When Ag4Co (Ibam, no. 72) (+0.75% uniaxial strain along [100]) is calculated with PBEsol+DMFT, the maximum dynamically screened moment of a d shell in the paramagnetic state is 1.406 μB, the largest equal-time local magnetic moment of any d shell is 1.742 μB and the m*/m_band is 5.060.

We ran HSE06 hybrid DFT on Ga2PSb (Cm) and found that its atomic volume is 24.3 Å³ per atom.

When Hf2RuCu (Fm-3m, no. 225) (+1.6% uniaxial strain along [110]) is calculated with r2SCAN meta-GGA, the softest optical mode frequency at q = 0 (negative if unstable) is 108.5 1/cm.

We ran r2SCAN+rVV10 on La3OsCl3 (P21/m, no. 11) and found that its N(EF) is 0.12 per eV per atom.

We ran r2SCAN meta-GGA on Ag3SiS4 (Pmn21, no. 31) and found that its elastic modulus c11 is 64.3 GPa, its elastic modulus c12 is 40.3 GPa, its elastic modulus c13 is 56.9 GPa, its elastic modulus c22 is 65.2 GPa, its elastic modulus c23 is 62.5 GPa and its elastic modulus c33 is 107 GPa.

We ran r2SCAN meta-GGA on the FeTi3S6(0001) surface (P-31c, no. 163) (terminated by Ti over 3 S and, on the other side, terminated by 3 S over FeTi2) and found that its surface energy averaged over both terminations is 0.88 J/m² and its average of the principal surface stresses (mean of both faces, tension positive) is 0.0 N/m.

We ran HSE06 hybrid DFT on FrCdCl3 (Pm-3m, no. 221) and found that its theoretical E_gap is 3.15 eV.

We ran r2SCAN meta-GGA on MgAg5Ga (P4/mmm, no. 123) and found that its reflectance at a wavelength of 450 nm is 72 %, its reflectance at a wavelength of 550 nm is 84 %, its reflectance at a wavelength of 633 nm is 87 % and its reflectance at a wavelength of 650 nm is 86 %.

When Co2Se (Cmcm, no. 63) is calculated with r2SCAN+rVV10, the principal EFG component Vzz at the Se site is 2.10 ×10²¹ V/m² and the electric field gradient asymmetry η at the selenium nucleus is 0.13.

We ran r2SCAN meta-GGA on Sc2MgIn3 (Cmmm, no. 65) and found that its shear elastic modulus is 38.3 GPa, its Young's modulus E is 96.2 GPa, its Poisson ratio (ν) is 0.26, its volumetric mass density is 5.71 g/cm^3, its hydrostatic bulk modulus is 65.5 GPa and its Ranganathan–Ostoja-Starzewski anisotropy index is 0.67.

When K8Pd6Se13 (R-3m, no. 166) is calculated with r2SCAN meta-GGA, the bulk modulus is 28 GPa.

When CsScF4 (Ama2, no. 40) is calculated with r2SCAN meta-GGA, the formation energy from the elements is -3.89 eV atom⁻¹.

We ran r2SCAN meta-GGA on the (010) surface of Mn2Co3Al (Cmmm) (5.9 Å film) and found that its net spin moment is 1.89 Bohr magnetons per atom.

When HgNi2S3 (P-3m1, no. 164) is calculated with r2SCAN meta-GGA, the shear elastic modulus is 28 GPa and the Young's modulus E is 73 GPa.

When Ba2InTiS5 (Cmc21, no. 36) (at 300 K) is calculated with r2SCAN+rVV10, the phonon thermal conductivity along the a axis is 2.3 W m⁻¹ K⁻¹, the lattice thermal conductivity along the b axis is 1.0 W m⁻¹ K⁻¹ and the lattice thermal conductivity along [001] is 1.4 W m⁻¹ K⁻¹.

When a self-trapped electron in SF6 (C2/m) is calculated with r2SCAN+rVV10, the self-trapping energy is 1.73 eV, the depth of the level below the bottom of the conduction band is 3.77 eV, the structural distortion energy ΔE_dist is 2.04 eV and the hopping barrier is 0.94 eV.